DFT results

orthorhombic Mg$_{7}$HgO$_{8}$ (space group Pmmm) by DFT (PBEsol) (remark: doubtful) -> hole eff. mass (directional harmonic avg.) 0.911 m0
NaIn2Br3 (space group Immm) by BLYP -> hole eff. mass (directional harmonic avg.) 0.664 m0, Hill shear modulus 5.06 GPa, Young's modulus (Voigt–Reuss–Hill average) 13.52 GPa, isotropic Poisson ratio (VRH) 0.335, polycrystalline longitudinal sound velocity 2.359 km/s
ZnCdH2O2F2 (space group Pm) by PBEsol+D3(BJ) -> hole eff. mass (directional harmonic avg.) 1.597 m0
tetragonal Li$_{2}$SrGeSe$_{4}$ (space group I$\bar{4}$2m), at 2 GPa by DFT (r2SCAN) -> hole eff. mass (directional harmonic avg.) 0.615 m0, median photon energy hν for optical transitions 5.987 eV
trigonal NaLiNb$_{2}$S$_{4}$ (space group P$\bar{3}$m1) by TM -> hole eff. mass (directional harmonic avg.) 0.625 m0
Cu2NbVO6 (space group R3), -4.5% uniaxial strain along [0001] by mBJ (remark: doubtful) -> hole eff. mass (directional harmonic avg.) 3.898 m0
Sn2PtS6 (space group C2/m) by vdW-DF-cx (remark: doubtful) -> hole eff. mass (directional harmonic avg.) 0.792 m0
LiSc2BiO6 (space group R3), R3 order with 12% unlike pairs by DFT (r2SCAN) (remark: doubtful) -> hole eff. mass (directional harmonic avg.) 4.599 m0